Simulation summary

CaLa₂Mg in P4/mmm by DFT-r2SCAN → absorption of a small sphere in water (400 to 700 nm) 27 μm²/μm³, absorption of a small sphere in water (700 to 1350 nm) 4.9 μm²/μm³
ScZnCrO4 in Imma, neutral Zn-on-Cr antisite, 28-atom cell by r2SCAN+rVV10 (remark: doubtful: the moment doesn't fit the electron count, so bands are partly filled on this k-mesh) → calculated widest gap near the Fermi level 2.001 eV, calculated gap between filled and empty levels 0.000 eV
Au₂SbSr₂ in Immm by SCAN → density of states within about 0.4 eV of the Fermi level 0.414 states/eV per atom
C₁₉H₁₀O₃ in P-1 by DFT-HSE06 → calculated band gap 2.55 eV
Cu₄Ni₂Zr₃ in P-62m by DFT-r2SCAN → volume 14.9 Å³/atom
CuFeLiO₄ in Imma by r2SCAN+U → energy above hull 68 meV/atom, density 4.37 g/cm³
Ag2BiSbTe4 in P2/m by r2SCAN+rVV10 → plasma frequency 1.59 eV, rms Fermi velocity 4.37 ×10⁵ m/s, resistivity times mean free path 90.8 ×10⁻¹⁶ Ω m², lowest plasma frequency 1.52 eV, highest plasma frequency 1.70 eV, resistivity times mean free path along best axis 81.2 ×10⁻¹⁶ Ω m²
Cs₂MgPbS₄ in I-42m by DFT-PBEsol → electron effective mass 0.48 m_e